DFT-PBEsol gives Mg2Bi2O7 (C2/m) a cell volume (Z = 2) of 325.7 Å³.
DFT-r2SCAN predicts that MgZrIrRh (P-42m) has a volume of the conventional unit cell (16 atoms) of 259.8 Å³.